Computed values

formula	symmetry	system	theory	remark	result
PtO2	P63mc	Pt_i defect	r2SCAN+rVV10 with HSE06 band edges	further charges may be stable	E_ZPL (electron capture, initial charge +2) 1.99 eV; E_rel (e⁻ capture at q = +2) 0.22 eV; mean phonon energy ħω for electron capture at q = +2 34 meV; classical CC-diagram barrier to nonradiative electron trapping by a defect of charge +2 3.49 eV; PL band maximum ħω_max for radiative capture of a CBM electron in charge state +2 1.77 eV; free-to-bound emission linewidth at room temperature (electron capture in charge state +2) 0.27 eV
RbC8	Fddd	-	r2SCAN + SOC	The undoped crystal's own electrons and holes change the coefficient by 10 μV/K or more up to 10²¹ per cm³ at 300 K, up to 10²¹ at 600 K and up to 10²¹ at 900 K, and the second set's often at heavier doping and lower temperature too. Those values, of which some even have their sign reversed, hang on the overlap, and on giving electrons and holes the same relaxation time. r2SCAN can close a real gap. HSE06 gives these bands no gap	σ/τ (undoped, 300 K) 320 ×10¹⁸ per Ω m s; σ/τ (undoped, 600 K) 320 ×10¹⁸ per Ω m s; σ/τ (undoped, 900 K) 320 ×10¹⁸ per Ω m s
Rb2NaAl6F21	C2	-	r²SCAN	-	shortest Al–F bond length 1.74 angstrom; shortest Na–F bond length 2.27 angstrom; shortest Rb–F bond length 2.85 angstrom
In4AsP3	Amm2	-	r²SCAN	-	explicit (electron-phonon) part of the temperature derivative of the energy gap at room temperature -0.25 meV/K; constant-volume zero-point band-gap renormalisation -38 meV; fixed-lattice el-ph ΔEg(300 K) including ZPR -93 meV